Simulation summary

MACE-MPA-0 (machine-learned potential) run on TiSn2C3 (P3m1) finished: volume of the conventional unit cell = 87.38 Å³, number of formula units Z = 1, volume per atom = 14.56 Å³
rigid-ion Morse (force field) run on Ba3GeO5 (I4/mcm) finished: volume of the conventional unit cell = 635.0 Å³, number of formula units Z = 4, volume per atom = 17.64 Å³
rev-vdW-DF2 run on Sn2Si4C3Ge3 (P3m1) finished: volume of the conventional unit cell (Z = 1) = 208.3 Å³, volume per atom = 17.36 Å³
DFT (r2SCAN) run on KTeO2F (Cm) finished: volume of the conventional unit cell (10 atoms) = 191.3 Å³
revTPSS run on Ga4AsSb3 (I-42m) finished: volume of the conventional unit cell = 434.4 Å³, number of atoms in the cell = 16
r²SCAN+D3(BJ) run on CdBiSbF8 (Cm) finished: volume of the conventional unit cell (Z = 2) = 336.4 Å³
PET-MAD-S 1.6 (machine-learned potential) run on barium hafnium titanium selenide Ba2HfTiSe6 (Pmm2) finished: volume of the conventional unit cell = 273.2 Å³, number of atoms in the cell = 10
DFT (PBE) run on fluorite CdF2 (Fm-3m) finished: volume of the conventional unit cell (Z = 4) = 166.1 Å³
DFT (PBEsol) run on Pt-Pd compound PtPd3 (I4/mmm) finished: volume of the conventional unit cell = 117.1 Å³, number of atoms in the cell = 8, volume per atom = 14.64 Å³
MACE-MPA-0+D3(BJ) (machine-learned potential) run on Sr2ZrTiO6 (P4/mmm) finished: volume of the conventional unit cell (10 atoms) = 133.3 Å³
DFT (r2SCAN) run on thulium rhodium germanide TmRhGe (Pnma) finished: volume of the conventional unit cell = 216.2 Å³, number of atoms in the cell = 12
DFT (PBEsol) run on Ga2NAs (P3m1) finished: volume of the conventional unit cell (4 atoms) = 66.53 Å³
r²SCANh run on strontium samarium oxide Sr3Sm4O9 (R3) finished: volume of the conventional unit cell (hexagonal axes) = 821.3 Å³, number of atoms in the cell = 48
DFT (r2SCAN) run on Sc-Rh-In compound Sc4Rh2In5 (P2/m) finished: volume of the conventional unit cell (11 atoms) = 232.1 Å³
DFT (r2SCAN) run on gallium chromium sulfide GaCr3S6 (R3) finished: volume of the conventional unit cell (hexagonal axes, 30 atoms) = 520.8 Å³, volume per atom = 17.36 Å³
hybrid DFT (HSE06) run on CuGa2AsS2 (I-4m2) finished: volume of the conventional unit cell (Z = 2) = 243.3 Å³